First-principles data

Bi2BrF7 (space group Imm2); r2SCAN+rVV10; cell volume: 299.6 Å³; number of formula units Z: 2; volume per atom: 14.98 Å³
FeAl (space group Imma); r2SCAN; volume of the conventional unit cell (16 atoms): 203.8 Å³
ScHfRuIr (space group Imm2); r2SCAN; unit cell volume (8 atoms): 133.9 Å³
HfAg (space group P21/m); MACE-MPA-0 (machine-learned potential); conventional cell volume: 80.23 Å³; number of atoms in the cell: 4; volume per atom: 20.06 Å³
NiAl (space group #187); MACE-MPA-0 (machine-learned potential); unit cell volume (Z = 1): 24.89 Å³; volume per atom: 12.44 Å³
Li5SiN3 (space group C2/m); PBE; volume of the conventional unit cell (36 atoms): 319.3 Å³
VC (space group #63); PBEsol; cell volume V (Z = 4): 65.44 Å³
AuBSe2 (space group P3m1); PBEsol; conventional cell volume (Z = 1): 75.89 Å³
Sr2CoSe3O9 (space group P-1); PBE+U; unit cell volume: 476.7 Å³; number of formula units Z: 2
NiGaAlS₄ (space group #74); r2SCAN+rVV10; cell volume V: 487.2 Å³; number of atoms in the cell: 28
K₂CrOF₅ (space group #63); r2SCAN+U; conventional cell volume: 540.0 Å³; number of atoms in the cell: 36
Ga4Se3S (space group P3m1); PBE+D3(BJ); unit cell volume: 191.7 Å³; number of atoms in the cell: 8
baddeleyite (ZrO₂); MACE-MPA-0 (machine-learned potential); unit cell volume: 147.7 Å³; number of formula units Z: 4
CsCl-type YbPd; r2SCAN; volume of the unit cell (Z = 1): 41.62 Å³; volume per atom: 20.81 Å³
SrAgP (space group #194); r2SCAN; unit cell volume (6 atoms): 139.7 Å³
Ba₂ZrSnO₆ (space group #225); r2SCAN; unit cell volume: 579.5 Å³; number of formula units Z: 4; volume per atom: 14.49 Å³